Computed values

Task: estimate the r2SCAN meta-GGA result for monoclinic As1 Ge1 W1 [C2/m].
Answer: conventional cell volume 202.4 Å³ and number of atoms in the cell 12

Task: estimate the DFT-LDA result for ScGa2AlN4 [Pm].
Answer: unit cell volume 92.71 Å³, number of formula units Z 1 and volume per atom 11.59 Å³

Task: estimate the r2SCAN meta-GGA result for monoclinic Mg1 O6 Pd1 Y2 [P2₁/c].
Answer: unit-cell volume (Z = 2) 227.6 Å³

Task: estimate the rVV10 result for monoclinic Nb2 S4 Se2 W1 [Cm].
Answer: volume of the conventional unit cell (Z = 2) 373.8 Å³ and volume per atom 20.77 Å³

Q: What does HSEsol give for Mg3MoO6 [R-3]?
A: The unit cell volume (hexagonal axes, 60 atoms) is 634.2 Å³.

Q: What does r2SCAN meta-GGA give for Sc11Ga20RuO48 [P1]?
A: The volume of the conventional unit cell is 853.6 Å³ and the number of formula units Z is 1.

Q: What does GFN1-xTB (tight binding) give for cubic As3 Bi1 Ga4 [P4̄3m]?
A: The unit cell volume (8 atoms) is 218.7 Å³ and the volume per atom is 27.33 Å³.

Q: What does DFT (PBE) give for orthorhombic Ge2 N2 O1 [Cmc2₁]?
A: The cell volume V (Z = 4) is 287.3 Å³.

Q: What does DFT (PBE) give for cubic Ga2 Li1 Pt1 [Fm3̄m]?
A: The volume of the unit cell is 236.4 Å³, the number of formula units Z is 4 and the volume per atom is 14.78 Å³.

Task: estimate the SevenNet-0 (machine-learned potential) result for monoclinic S2 Sn5 Te3 [Cm].
Answer: cell volume V 608.9 Å³ and number of formula units Z 2

Task: estimate the r2SCAN meta-GGA result for tetragonal Fe2 Mn1 V1 [P4/mmm].
Answer: volume of the conventional unit cell 48.84 Å³ and number of atoms in the cell 4

Task: estimate the HSEsol result for hexagonal sodium peroxide (Na₂O₂) [P6̄2m].
Answer: cell volume V (Z = 3) 142.8 Å³

Q: What does SevenNet-l3i5 (machine-learned potential) give for rhombohedral ordered Ga₀.₅Al₀.₅Bi [R3m]?
A: The unit cell volume (hexagonal axes) is 404.2 Å³ and the number of atoms in the cell is 12.

Q: What does r2SCAN+rVV10 give for rock-salt RbI [Fm-3m]?
A: The unit cell volume (Z = 4) is 389.5 Å³ and the volume per atom is 48.69 Å³.

Q: What does DFT (PBEsol) give for cubic Fe4 Ta1 Zn1 [F4̄3m]?
A: The unit cell volume (Z = 4) is 290.0 Å³.

Task: estimate the TPSS result for GeSi5 [I-4m2].
Answer: cell volume (Z = 2) 249.0 Å³

Q: What does r2SCAN+rVV10 give for rhombohedral Br1 Cl1 Zr2 [R3m]?
A: The unit cell volume (hexagonal axes) is 285.7 Å³ and the number of formula units Z is 3.

Task: estimate the MACE-MPA-0+D3(BJ) (machine-learned potential) result for orthorhombic As1 O4 P1 [Pnma].
Answer: cell volume V 310.3 Å³ and number of formula units Z 4

Task: estimate the SevenNet-l3i5 (machine-learned potential) result for rhombohedral Hf3 Nb1 O1 [R3̄m].
Answer: unit-cell volume (hexagonal axes) 258.8 Å³ and number of formula units Z 3

Q: What does DFT (PBEsol) give for orthorhombic Ir3 Ni4 [Imm2]?
A: The unit cell volume is 169.3 Å³ and the number of formula units Z is 2.

Q: What does r2SCAN+SOC give for rhombohedral Pt1 Te1 Y2 [R3m]?
A: The cell volume V (hexagonal axes, 12 atoms) is 328.5 Å³.

Task: estimate the DFT (PBEsol) result for monoclinic C3 Ge1 Pb1 Si2 Sn1 [Pm].
Answer: conventional cell volume 126.7 Å³ and number of atoms in the cell 8

Q: What does r2SCAN meta-GGA give for Sn4O7F [Imm2]?
A: The unit cell volume is 308.2 Å³, the number of atoms in the cell is 24 and the volume per atom is 12.84 Å³.

Q: What does r2SCAN meta-GGA give for In9B [P-1]?
A: The unit cell volume (Z = 8) is 2003 Å³ and the volume per atom is 25.04 Å³.

Task: estimate the r2SCAN meta-GGA result for trigonal ordered Mg₃In₁.₅Al₀.₅ [P3̄m1].
Answer: conventional cell volume (10 atoms) 225.4 Å³

Task: estimate the r2SCAN+SOC result for tetragonal Al4 N2 P1 Sb1 [P4̄m2].
Answer: volume of the conventional unit cell 128.9 Å³, number of atoms in the cell 8 and volume per atom 16.11 Å³

Q: What does rVV10 give for tetragonal Be1 Hg3 S4 [I4̄2m]?
A: The unit-cell volume (16 atoms) is 371.2 Å³ and the volume per atom is 23.20 Å³.

Q: What does MACE-MPA-0 (machine-learned potential) give for orthorhombic Cu1 La1 O4 Sr1 [Cmcm]?
A: The unit cell volume is 376.8 Å³, the number of atoms in the cell is 28 and the volume per atom is 13.46 Å³.

Q: What does r2SCAN meta-GGA give for orthorhombic Ba1 Cu2 S4 Ti1 [I222]?
A: The volume of the unit cell (16 atoms) is 369.4 Å³.

Q: What does r2SCAN meta-GGA give for CrNi6In [P4/mmm]?
A: The cell volume (Z = 1) is 94.00 Å³ and the volume per atom is 11.75 Å³.

Q: What does DFT (PBEsol) give for monoclinic Co1 Cu2 O5 Si1 [C2/m] (remark: doubtful)?
A: The cell volume is 400.1 Å³ and the number of atoms in the cell is 36.

Q: What does DFT (PBEsol) give for PbTi2SnO6 [P4/mmm]?
A: The unit-cell volume (Z = 1) is 119.7 Å³ and the volume per atom is 11.97 Å³.